Computed values

[DFT (r2SCAN)] EuMnNH2 (P4/mmm, #123): average imaginary part of the interband relative permittivity (800–2500 nm) = 16
[DFT (r2SCAN)] ScAl2Ge2 (P-3m1): average imaginary part of the interband relative permittivity (800–2500 nm) = 18
[DFT (r2SCAN)] ZrRhPtCu (Pmmm, #47): average imaginary part of the interband relative permittivity (800–2500 nm) = 16
[DFT (r2SCAN)] Sc4CoAl3 (P4/mmm, #123): average imaginary part of the interband relative permittivity (800–2500 nm) = 23
[DFT (r2SCAN)] ZrIr2 (I41/amd): average imaginary part of the interband relative permittivity (800–2500 nm) = 31
[DFT (r2SCAN)] RaRh4O8 (R-3m, #166): average imaginary part of the interband relative permittivity (800–2500 nm) = 2.2
[DFT (r2SCAN)] Hf6Ru5Ir (Immm, #71): average imaginary part of the interband relative permittivity (800–2500 nm) = 28
[DFT (r2SCAN)] Sc3Ir4P4 (Immm, #71): average imaginary part of the interband relative permittivity (800–2500 nm) = 19
[DFT (r2SCAN)] Sr2NiAl4Ge2 (I4/mmm, #139): average imaginary part of the interband relative permittivity (800–2500 nm) = 11
[DFT (r2SCAN)] WRh3Ir2 (Pmmn, #59): average imaginary part of the interband relative permittivity (800–2500 nm) = 85
[DFT (r2SCAN)] NbPt2Cu (P4/mmm, #123): average imaginary part of the interband relative permittivity (800–2500 nm) = 36
[DFT (r2SCAN)] PrRe4Si2 (Cmmm, #65): average imaginary part of the interband relative permittivity (800–2500 nm) = 21
[DFT (r2SCAN)] ZrNiPd (C2/m): average imaginary part of the interband relative permittivity (800–2500 nm) = 28
[DFT (r2SCAN)] Ag7Zn2Al2 (Imm2, #44): average imaginary part of the interband relative permittivity (800–2500 nm) = 36
[DFT (r2SCAN)] Ti2Pt9Au (P4/mmm, #123): average imaginary part of the interband relative permittivity (800–2500 nm) = 46
[DFT (r2SCAN)] Pd12Zn3In (P4/mmm, #123): average imaginary part of the interband relative permittivity (800–2500 nm) = 37
[DFT (r2SCAN)] W2Mo3Si3 (Ibam, #72): average imaginary part of the interband relative permittivity (800–2500 nm) = 60
[DFT (r2SCAN)] Ca2AgSi3 (Fmmm, #69): average imaginary part of the interband relative permittivity (800–2500 nm) = 14
[DFT (r2SCAN)] Mg2Ru2Sn (P4/mbm, #127): average imaginary part of the interband relative permittivity (800–2500 nm) = 17
[DFT (r2SCAN)] Nb5Cr4Mn (P4/mmm, #123): average imaginary part of the interband relative permittivity (800–2500 nm) = 18
[DFT (r2SCAN)] Mg2ZnSi2 (P-1, #2): average imaginary part of the interband relative permittivity (800–2500 nm) = 21
[DFT (r2SCAN)] TaCuAu4 (P4/mmm, #123): average imaginary part of the interband relative permittivity (800–2500 nm) = 46
[DFT (r2SCAN)] CaFe2Al9 (P6/mmm, #191): average imaginary part of the interband relative permittivity (800–2500 nm) = 26
[DFT (r2SCAN)] SrTiGe3 (P6_3/mmc, #194): average imaginary part of the interband relative permittivity (800–2500 nm) = 30